Calculated properties

With MS-PBEl, we obtain for Zn2PN3 [Cmc21] a volume of 10.6 Å³ per atom.
With HSE06 + spin-orbit coupling, we obtain for free holes in Sr3Mo2N6 [Imm2] a highest power factor over relaxation time (300 K) of 12 ×10¹⁰ W/(m K² s), a highest power factor over relaxation time (600 K) of 22 ×10¹⁰ W/(m K² s) and a highest power factor over relaxation time (900 K) of 32 ×10¹⁰ W/(m K² s).
With r2SCAN, we obtain for Cu3(TeO3)Cl3 [P-1] an electron mass (at 16° from [10−1]) of 6.3 m_e, an electron mass (at 18° from the normal to the ac plane) of 11 m_e and an electron mass (at 20° from a) of 13 m_e.
Calculations on electrons in CaCdPb [P-62m] with r²SCAN + spin-orbit coupling (remark: The undoped crystal's own electrons and holes change the coefficient by 10 μV/K or more up to 10²¹ per cm³ at 300 K, up to 10²¹ at 600 K and up to 10²¹ at 900 K, and the second set's often at heavier doping and lower temperature too. Those values hang on the overlap, and on giving electrons and holes the same relaxation time. r2SCAN can close a real gap. HSE06 gives these bands no gap) yield a Seebeck coefficient at 600 K (doping 1e+18 per cm³) of -49 μV/K, a Seebeck coefficient at 600 K (doping 1e+19 per cm³) of -48 μV/K, a Seebeck coefficient at 600 K (doping 1e+20 per cm³) of -46 μV/K and a Seebeck coefficient at 600 K (doping 1e+21 per cm³) of -28 μV/K.
With r2SCAN, we obtain for MgGa2F6 [C2/c] an energy above hull of 94 meV/atom, a cohesive energy of 4.31 eV/atom and a density of 3.47 g/cm³.
Calculations on CaGd2Te4 [P2/m] with Boltzmann equation in r²SCAN (remark: without scattering by spins) yield a ratio of the best direction's lattice thermal conductivity to the worst's at 300 K by the Boltzmann equation in r2SCAN of 2.19, a lattice thermal conductivity in its worst direction at 300 K by the Boltzmann equation in r2SCAN of 1.60 W/(m K) and a mean lattice thermal conductivity at 300 K by the Boltzmann equation in r2SCAN of 2.64 W/(m K).
Calculations on TlBr2Cl [Pnna] with r²SCAN+rVV10 yield a hole mass (along b) of 2.8 m_e, a hole mass (along a) of 4.5 m_e and a hole mass (along c) of 5.2 m_e.
Calculations on double perovskite Sr2NiUO6 with r²SCAN+U yield a mean Bader charge (Sr) of 1.63 e, a mean Bader charge (Ni) of 1.36 e, a mean Bader charge (U) of 2.90 e and a mean Bader charge (O) of -1.25 e.